DFT results

vdW-DF3-opt2 gives HfTaZr in P4/nmm, No. 129 (remark: doubtful: it includes the strain energy of another functional's geometry) an energy relative to the P3m1 structure of 15.11 meV/atom.